First-principles data

r2SCAN, with a core hole run on CaSeO2 (No. 143), element: Se finished: mean Se 3d5/2 binding energy with a core hole = 56.07 eV, range of the Se 3d5/2 binding energies over the sites = 5.62 eV